At the r²SCAN+U level, orthorhombic Mn2(PO4)Cl (Pna21, #33) shows a F_vib(50 K) of 73 meV atom⁻¹, a F_vib(100 K) of 71 meV atom⁻¹, a F_vib(200 K) of 59 meV atom⁻¹, a F_vib(298 K) of 41 meV atom⁻¹, a F_vib(600 K) of -52 meV atom⁻¹ and a F_vib(1000 K) of -228 meV atom⁻¹.
At the r²SCAN+U shifted to the HSE06 gap level, PbMo3(BO3)4 (C2) shows a refractive index at 46° from [001] at a wavelength of 589 nm of 2.02, a refractive index along the b axis at 589 nm of 2.12 and an index of refraction at 24° to the a-axis for a wavelength of 589 nm of 2.14.